Computed values

CoSn8 (P-62m)
functional: r²SCAN+rVV10
theoretical density: 7.53 g cm⁻³
E_compound − E_competing phases: 128 meV/atom
E_coh: 3.51 eV/atom
electronic DOS g(EF): 0.53 per eV per atom

orthorhombic HfTe3 (hafnium tritelluride) (Cmcm, no. 63)
functional: r²SCAN+rVV10
remark: elastically unstable
theoretical density: 7.88 g cm⁻³

monoclinic AlNbO4 (aluminium niobate) (P2/c, no. 13)
functional: r²SCAN
theoretical density: 5.07 g cm⁻³
E_coh: 6.64 eV/atom

non-crystalline ZrSi (atomic ratio Zr:Si = 66:34)
functional: r²SCAN
remark: a learned potential made the glass
mass per unit volume: 5.81 g cm⁻³